Calculated properties

crystal; space group; case; functional; remark; result
amorphous Sc₄₀O₆₀; -; substitutional F impurity at the O site, average over sites, Fermi level at the valence band maximum, referenced to the F₂ and O₂ molecules; DFT (r2SCAN); "the same calculation in HSE06 failed its lab check; a learned potential made the glass"; "formation energy in charge state +1 -2.92 eV; formation energy in charge state 0 0.99 eV; formation energy in charge state -1 5.07 eV"
SrInAs; P4/nmm; -; r2SCAN+rVV10; -; "modulus of rigidity 24 GPa; Young's modulus E 58 GPa"